Calculated properties

Task: estimate the rVV10 result for orthorhombic InGaS3 [Cmc2_1, no. 36] (+0.75% isotropic strain within the (010) plane).
Answer: strain energy per atom 0.944 meV atom⁻¹ and mean in-plane stress (negative in compression) 0.866 GPa

Task: estimate the r²SCAN result for topaz (Al2SiO4F2).
Answer: energy gain upon hole self-trapping 0.93 eV and position of the hole polaron level relative to the valence band edge 2.58 eV

Task: estimate the HSE result for La3Y2ScO9 [P3m1].
Answer: cell length a 3.759 angstrom, lattice parameter c 17.74 angstrom, density 5.993 g/cm³ and mean nearest-neighbour distance 2.294 angstrom

Task: estimate the r2SCAN+rVV10 shifted to the HSE06 gap result for monoclinic C12H15ClFN [P2_1, no. 4].
Answer: energy at which direct absorption first reaches 1 per micrometre 5.28 eV, computed optical absorption onset relative to Eg 0.16 eV, energy at which direct absorption first reaches 10 per micrometre 5.31 eV, direct contribution to the absorption coefficient at 589 nm 0.00 per μm and theoretical maximum power conversion efficiency of a 0.5 μm thick solar cell from direct absorption 0.0 %

Task: estimate the HSE result for cubic Mg3ZnO4 [Pm-3m, no. 221].
Answer: formation enthalpy -2.46 eV per atom

Q: What does r²SCAN give for tetragonal NbNi15Sb4 [P4/mmm, no. 123]?
A: The Nb-4d N(EF) per eV per Nb atom is 0.55, the Ni-3d N(EF) per eV per Ni atom is 0.72, the Sb-5s N(EF) per eV per Sb atom is 0.024 and the Sb-5p N(EF) per eV per Sb atom is 0.51.

Task: estimate the r²SCAN result for tetragonal K3SeF7 [P4/mbm, no. 127].
Answer: electron effective mass for density of states calculations 6.5 m_e, NC (300 K) 4.2e+20 cm^-3, energy separation between the two lowest conduction bands 0.00 eV, hole mass 7.7 m_e, hole DOS effective mass 10 m_e and valence-band effective DOS at 300 K 8e+20 cm^-3

Q: What does r2SCAN+rVV10 give for monoclinic C7H6N4NiS2 [P2_1/c, no. 14]?
A: The pressure coefficient of the band gap dE_g/dP is 49.5 meV/GPa, the computed ∂Eg/∂(ln V) is -0.80 eV, the fractional change in magnetic moment per fractional change in volume is -0.02 and the bulk modulus under hydrostatic loading is 16.2 GPa.

Task: estimate the r2SCAN with HSE06 band edges result for Ge on P's site in α-FeP4 [P21/c] (site 4e at 0.07 0.72 0.86).
Answer: no. of unpaired e⁻ (charge 0) 1 and no. of unpaired e⁻ (charge -1) 0.00

Q: What does r2SCAN+rVV10 give for hexagonal YBi (yttrium bismuthide) [P6_3/mmc, no. 194]?
A: The DOS at the Fermi level is 0.14 per eV per atom.

Task: estimate the r²SCAN result for monoclinic Y5MgS6 [C2/m, no. 12].
Answer: second-order elastic constant C11 161 GPa, second-order elastic constant C12 54.1 GPa, second-order elastic constant C13 70.0 GPa, second-order elastic constant C22 158 GPa, second-order elastic constant C23 73.6 GPa and second-order elastic constant C33 141 GPa

Task: estimate the EV93 result for a sheet of Hf3Zr2S4Se6 [Cm] (2 layers).
Answer: surface EA 4.65 eV

Task: estimate the r2SCAN+rVV10 result for rhombohedral Rb3CuTe2 [R-3c, no. 167].
Answer: electron effective mass for density of states calculations 0.34 m_e, NC (300 K) 5e+18 cm^-3, energy separation between the two lowest conduction bands 0.79 eV, hole mass 11 m_e, hole DOS effective mass 15 m_e and valence-band effective DOS at 300 K 1.5e+21 cm^-3

Q: What does r2SCAN+U give for monoclinic Fe4Ti2O9 [Cc, no. 9]?
A: The net spin moment is 0.00 μB/atom.

Q: What does r2SCAN+rVV10 with HSE06 band edges give for lutetium oxide (110) [Ia-3] on top of calcium sulfide (100) [Fm-3m]?
A: The Ev(Lu2O3) - Ev(CaS) is -1.28 eV and the Ec(Lu2O3) - Ec(CaS) is 1.04 eV.

Task: estimate the r2SCAN+rVV10 result for monoclinic Rb2CeTbSe4 [P2/m, no. 10].
Answer: m*h,b 26 m_e

Task: estimate the r²SCAN result for Zr3MoMn8 [P1] (remark: metallic, and in good metals electrons carry most of the heat).
Answer: B/G ratio 1.16, longitudinal wave velocity 5.20 km/s, transverse elastic wave velocity vt 3.29 km/s, Debye-averaged speed of sound 3.62 km/s, Debye temperature 428 K and minimum lattice thermal conductivity 1.0 W/(m K)

Q: What does r2SCAN+rVV10 give for triclinic Na3BiO(OH)4·2H2O [P-1, no. 2]?
A: The pressure coefficient of the band gap dE_g/dP is 59.8 meV/GPa, the computed ∂Eg/∂(ln V) is -1.95 eV, the computed logarithmic volume derivative of the minimum direct bandgap is -2.03 eV and the bulk modulus under hydrostatic loading is 32.6 GPa.

Task: estimate the r2SCAN+rVV10 result for copper selenophosphate (010) [Pmn2_1] deposited on CuPN2(110) [I-42d].
Answer: work per unit area to separate the interface into two free surfaces 0.877 J m⁻², d_min (film–substrate) 1.94 angstrom and interface dipole -0.529 eV

Q: What does r²SCAN give for SrCaO2 [R-3m] (at 300 K)?
A: The phonon frequency below which 50% of the heat is carried for a grain size of 100 nm is 114 1/cm and the phonon frequency below which 90% of the heat is carried for a grain size of 100 nm is 279 1/cm.

Task: estimate the HISS result for orthorhombic K2TeS2 [Cmc2_1, no. 36].
Answer: computed minimum direct energy gap 2.352 eV, directionally averaged hole effective mass (harmonic mean) 1.087 m_e, polycrystalline shear modulus in the Voigt-Reuss-Hill approximation 9.09 GPa, VRH Young's modulus 23.55 GPa, VRH Poisson's ratio 0.295 and longitudinal sound speed in the polycrystalline material 3.231 km/s

Task: estimate the r²SCAN result for orthorhombic SrAg5In2 [Immm, no. 71].
Answer: Im ε_inter at ħω = 0.5 eV 78, Im ε_inter at ħω = 0.75 eV 37, Im ε_inter at ħω = 1 eV 35, Im ε_inter at ħω = 1.25 eV 30, Im ε_inter at ħω = 1.5 eV 23 and Im ε_inter at ħω = 2 eV 11

Task: estimate the r2SCAN+rVV10 result for C16H12AgClN2O4S [P-1].
Answer: computed direct band gap 2.89 eV

Task: estimate the r²SCAN result for tetragonal LaIr2Zn2B [P4/mmm, no. 123].
Answer: room-temperature resistivity 24.0 μΩ·cm